DFT-r2SCAN run on tetragonal AsGa₃Pt₄Sr₂ (No. 115) finished: number of 4s electrons per arsenic atom in filled states = 1.7, barycentre of the filled part of the As 4s band referenced to the Fermi energy = -11.61 eV, number of 4p electrons per arsenic atom in filled states = 3.7, barycentre of the filled part of the As 4p band referenced to the Fermi energy = -4.05 eV
DFT-r2SCAN run on rhombohedral Ag₁₆MgSr₂ (No. 160) finished: number of 4d electrons per silver atom in filled states = 9.9, barycentre of the filled part of the Ag 4d band referenced to the Fermi energy = -4.89 eV
r2SCAN+rVV10 run on cubic Ba₄LiPa₃S₁₂ (No. 229) finished: number of 5p electrons per barium atom in filled states = 6.0, occupied Ba 5p band centre relative to the VBM = -13.10 eV, number of 6d electrons per protactinium atom in filled states = 3.0, number of 5f electrons per protactinium atom in filled states = 1.8, occupied Pa 5f band centre relative to the VBM = -1.45 eV, number of 3p electrons per sulfur atom in filled states = 4.7
r2SCAN+rVV10 run on monoclinic C₁₂H₁₅NO₈S (No. 4) finished: number of 2p electrons per carbon atom in filled states = 2.6, occupied C 2p band centre relative to the VBM = -5.03 eV, number of 1s electrons per hydrogen atom in filled states = 0.7, occupied H 1s band centre relative to the VBM = -4.89 eV, number of 2p electrons per oxygen atom in filled states = 4.5, occupied O 2p band centre relative to the VBM = -3.44 eV
r2SCAN+rVV10 run on alpha-dinitrogen tetroxide finished: number of 2p electrons per nitrogen atom in filled states = 2.0, occupied N 2p band centre relative to the VBM = -7.31 eV, number of 2p electrons per oxygen atom in filled states = 4.2, occupied O 2p band centre relative to the VBM = -4.12 eV
r2SCAN+rVV10 run on triclinic C₁₇H₁₆N₂O₃ (No. 2) finished: number of 2p electrons per carbon atom in filled states = 2.8, occupied C 2p band centre relative to the VBM = -5.45 eV, number of 1s electrons per hydrogen atom in filled states = 0.7, occupied H 1s band centre relative to the VBM = -6.21 eV, number of 2p electrons per oxygen atom in filled states = 4.3, occupied O 2p band centre relative to the VBM = -4.56 eV
r2SCAN+rVV10 run on monoclinic C₄H₁₂CuN₁₀O₂ (No. 14) finished: number of 3d electrons per copper atom in filled states = 9.3, occupied Cu 3d band centre relative to the VBM = -2.28 eV, number of 2p electrons per carbon atom in filled states = 2.5, occupied C 2p band centre relative to the VBM = -6.29 eV, number of 2p electrons per oxygen atom in filled states = 5.0, occupied O 2p band centre relative to the VBM = -4.58 eV
DFT-r2SCAN run on rhombohedral AuPd₂RhSc₄ (No. 166) finished: number of 5d electrons per gold atom in filled states = 9.6, barycentre of the filled part of the Au 5d band referenced to the Fermi energy = -5.46 eV
r2SCAN+rVV10 run on Ba4Sb2O (I4mm) finished: number of 5p electrons per barium atom in filled states = 5.9, occupied Ba 5p band centre relative to the VBM = -13.35 eV, number of 5s electrons per antimony atom in filled states = 1.8, occupied Sb 5s band centre relative to the VBM = -7.79 eV, number of 5p electrons per antimony atom in filled states = 4.9, occupied Sb 5p band centre relative to the VBM = -0.98 eV
r2SCAN+U run on monoclinic Mo₂O₁₁P₃ (No. 5) finished: number of 4d electrons per molybdenum atom in filled states = 3.9, occupied Mo 4d band centre relative to the VBM = -3.58 eV, number of 3p electrons per phosphorus atom in filled states = 1.1, occupied P 3p band centre relative to the VBM = -6.90 eV, number of 2p electrons per oxygen atom in filled states = 5.0, occupied O 2p band centre relative to the VBM = -4.64 eV
r2SCAN+rVV10 run on monoclinic C₇H₄Ag₃O₅P (No. 14) finished: number of 3p electrons per phosphorus atom in filled states = 1.3, occupied P 3p band centre relative to the VBM = -6.06 eV, number of 2p electrons per oxygen atom in filled states = 4.9, occupied O 2p band centre relative to the VBM = -3.87 eV
r2SCAN+rVV10 run on monoclinic PaSe₅Tl₅ (No. 12) finished: number of 6s electrons per thallium atom in filled states = 1.8, occupied Tl 6s band centre relative to the VBM = -4.57 eV, number of 6p electrons per thallium atom in filled states = 1.0, number of 6d electrons per protactinium atom in filled states = 2.7, number of 5f electrons per protactinium atom in filled states = 1.7, occupied Pa 5f band centre relative to the VBM = -1.10 eV